Simulation summary

Q: What does r2SCAN+rVV10 give for GaS on ZrSSe?
A: The binding energy is 13.16 meV/Å², the spacing is 3.426 Å and the interface dipole is -0.097 eV.

Task: estimate the r2SCAN+rVV10 result for TiNBr/In2Se3-tet bilayer (remark: unreliable, as it has next to no gap).
Answer: binding energy 11.00 meV/Å², spacing 3.498 Å and interface dipole 0.28 eV

Q: What does r2SCAN+rVV10 give for BN/PtSSe bilayer?
A: The binding energy is 15.6 meV/Å², the spacing is 3.51 Å and the interface dipole is -0.191 eV.

Task: estimate the r2SCAN+rVV10 result for MgAl2Se4 on HfSSe (remark: unreliable, as it has next to no gap).
Answer: binding energy 12.6 meV/Å², spacing 3.55 Å and interface dipole -0.0955 eV

Task: estimate the r2SCAN+rVV10 result for SnSe$_2$/WTeSe bilayer.
Answer: binding energy 15.27 meV/Å², spacing 3.485 Å and interface dipole 0.099 eV

Q: What does r2SCAN+rVV10 give for PtS$_2$/In2Se3-oct bilayer?
A: The binding energy is 13.6 meV/Å², the spacing is 3.44 Å and the interface dipole is -0.00363 eV.

Q: What does r2SCAN+rVV10 give for In2Se3-tet on TeO2?
A: The binding energy is 13.11 meV/Å², the spacing is 3.156 Å and the interface dipole is 0.024 eV.

Q: What does r2SCAN+rVV10 give for PtSSe on HfNBr?
A: The binding energy is 13.9 meV/Å², the spacing is 3.53 Å and the interface dipole is 0.114 eV.

Task: estimate the r2SCAN+rVV10 result for PtSe$_2$/Bi$_2$Te$_2$Se bilayer.
Answer: binding energy 14.50 meV/Å² and spacing 3.498 Å

Task: estimate the r2SCAN+rVV10 result for WSi$_2$N$_4$/HfNCl bilayer.
Answer: binding energy 17.71 meV/Å², spacing 3.256 Å and interface dipole 0.011 eV

Task: estimate the r2SCAN+rVV10 result for Mo$_{0.5}$W$_{0.5}$S$_2$/MoTeSe bilayer.
Answer: binding energy 17.60 meV/Å², spacing 3.44 Å and interface dipole -0.008 eV